First-principles data

When Ba2LaMg [P4mm] is calculated with r2SCAN, the atomic volume is 47.1 A^3/atom.

When orthorhombic La2Zr2O7 (lanthanum zirconate) [Cmc2_1] is calculated with r2SCAN, the ε(0) is 38.4. When La2Zr2O7 (Fd-3m) is measured, the static permittivity is 25 (ceramic).

When rhombohedral KSr3RhO6 [R-3c] is calculated with r2SCAN, the band-gap shift per unit pressure is -17.5 meV/GPa, the computed band-gap deformation potential dE_g/d ln V is 1.48 eV, the computed change in the smallest direct energy gap per unit volumetric strain is 1.63 eV, the logarithmic volume derivative of the magnetic moment is 0.29 and the bulk modulus of elasticity is 84.7 GPa.

When a copper-for-zinc substitution in rhombohedral ZnGaPS [R3m] is calculated with r²SCAN, against HSE06's band edges, the acceptor transition level relative to the valence band maximum is 0.70 eV and the deepest defect level measured from the nearest band edge is 0.70 eV.

When the (111) surface plane of orthorhombic ScVO4 (scandium vanadate) [Cmcm] is calculated with r2SCAN, the specific surface energy is 0.85 J/m².

When Sr2SnS3F2 [Pnma] (at 600 K) is calculated with r2SCAN, the frequency at 50% cumulative lattice thermal conductivity is 44 cm^-1 and the frequency at 90% cumulative lattice thermal conductivity is 141 cm^-1.

When rhombohedral Li7Cu2N3 [R-3m] is calculated with r²SCAN+rVV10 with independent particles and HSE06's gap, the polarization-dependent absorption edge shift is 0.39 eV, the high-frequency dielectric constant ε_∞ in the independent-particle approximation is 6.42, the photovoltaic efficiency limit for an absorber thickness of 500 nm is 14.8 % and the linear absorption coefficient at a wavelength of 589 nm is 13.40 per μm.

We ran r²SCAN+U on monoclinic BeNiGe2O6 [C2/c] and found that its electric field gradient (EFG) V_zz at beryllium nuclei is 0.30 ×10²¹ V/m², its Be-site field-gradient asymmetry parameter is 0.76, its abs(C_Q) for Be is 0.389 MHz, its position of the highest-frequency peak in the beryllium NQR spectrum is 0.213 MHz, its electric field gradient (EFG) V_zz at nickel nuclei is -4.55 ×10²¹ V/m² and its Ni-site field-gradient asymmetry parameter is 0.13.

When the Nb 3d core level of 2H-NbS2 [P63/mmc] (reference: niobium, in space group 229) is calculated with r2SCAN, the ΔBE (initial-state contribution) is 1.12 eV.

When antiperovskite Ti3AlC (biaxially strained by +2.4% in the (001) plane) is calculated with r2SCAN, the density is 4.038 g/cm3, the ⟨d_NN⟩ is 2.272 Å, the minimum first-shell distance around C is 2.062 Å, the longest C–X distance (X = first-shell neighbor) is 2.134 Å and the ε_zz (z normal to the (001) plane) is -1.030 %.

We ran r²SCAN+rVV10 on C12H9ClFNO3 [P-1] and found that its occupation n_2p per N atom is 3.3, its DOS-weighted average of E − E_VBM over occupied N 2p states is -6.43 eV, its occupation n_3p per Cl atom is 5.0, its DOS-weighted average of E − E_VBM over occupied Cl 3p states is -3.25 eV, its occupation n_2p per F atom is 5.3 and its DOS-weighted average of E − E_VBM over occupied F 2p states is -6.09 eV.

When CH3KN2O [Pbca] is calculated with r²SCAN+rVV10, the band-gap shift per unit pressure is 145 meV/GPa, the computed band-gap deformation potential dE_g/d ln V is -3.62 eV, the computed change in the smallest direct energy gap per unit volumetric strain is -3.62 eV and the bulk modulus of elasticity is 24.9 GPa.

We ran r²SCAN+rVV10 with HSE06 band edges on Sn vacancy in Ba13Sn8Si6As22 [I-42m] (in the growth that favours it most) and found that its energy of formation for net charge +2 with the electron chemical potential at the VBM is 0.82 eV, its energy of formation for net charge +1 with the electron chemical potential at the VBM is 1.02 eV, its energy of formation for net charge 0 with the electron chemical potential at the VBM is 1.28 eV, its energy of formation for net charge -1 with the electron chemical potential at the VBM is 2.20 eV and its energy of formation for net charge -2 with the electron chemical potential at the VBM is 2.61 eV.

When inverse spinel magnesium orthotitanate [Imma] is calculated with r2SCAN, the main Raman peak position is 702 cm^-1, the area fraction of the most intense Raman line in per cent is 29, the Raman scattering efficiency S of the strongest mode is 89 ×10⁻⁹ per cm per sr, the total Raman scattering efficiency S is 310 ×10⁻⁹ per cm per sr and the average electronic contribution to the dielectric constant is 3.87.

When HfTi3Pd2 [P4mm] is calculated with r2SCAN, the E_f is -0.46 eV/atom.

When cubic Sc3Ru4In [Im-3m] (gap: HSE06, wavelength: 365, period: 100, width: 30, height: 150) is calculated with r²SCAN, with independent particles, the refractive index n of the film at 365 nm is 3.55 and the film k at 365 nm is 2.61.